compound, space group, theory, result
LiMgRhH₆, "F4̄3m, No. 216", MACE-MPA-0 (machine-learned potential), cell volume V (36 atoms) 284.1 Å³
HfZr₂N₄, "Pnma, No. 62", r²SCAN, cell volume V 346.4 Å³; number of formula units Z 4
Ti₃Co₃Ge₂Si, "P6̄, No. 174", PBE, cell volume V (Z = 1) 121.9 Å³; volume per atom 13.55 Å³
MoRu7, Fmm2, PET-MAD-S 1.6 (machine-learned potential), cell volume V 440.2 Å³; number of atoms in the cell 32
Rh₃CuGa₂, "P3̄m1, No. 164", r²SCAN, cell volume V 79.22 Å³; number of atoms in the cell 6; volume per atom 13.20 Å³
triclinic CuWO4, P-1, PBE+U, cell volume V 143.8 Å³; number of atoms in the cell 12
Sr₂PbSe₃, "Immm, No. 71", r2SCAN+rVV10, cell volume V (12 atoms) 360.0 Å³
CuFe3(PO4)4, Pm, r2SCAN+U, cell volume V (Z = 1) 281.0 Å³
lanthanum tantalate, "P4̄m2, No. 115", SevenNet-0 (machine-learned potential), cell volume V (6 atoms) 74.71 Å³
Zn3SeS2, Imm2, r²SCAN, cell volume V (12 atoms) 246.7 Å³
Ta₄N₃, "I4/mmm, No. 139", r²SCAN, cell volume V 165.4 Å³; number of formula units Z 2
hexagonal zirconium monophosphide, "P6₃/mmc, No. 194", r²SCAN, cell volume V 149.7 Å³; number of formula units Z 4
Ba₂Zn₂O₂SeTe, "P3m1, No. 156", PBEsol, cell volume V (Z = 1) 189.4 Å³; volume per atom 23.67 Å³
Ra₂Ca₂Hg, "Immm, No. 71", r2SCAN+rVV10, cell volume V 461.9 Å³; number of formula units Z 2
InGa2Al3As6, R3, GFN1-xTB (tight binding), "cell volume V (hexagonal axes, 36 atoms) 824.9 Å³"
ZnAl₂PbO₆, "P6̄m2, No. 187", SevenNet-l3i5 (machine-learned potential), cell volume V 119.1 Å³; number of formula units Z 1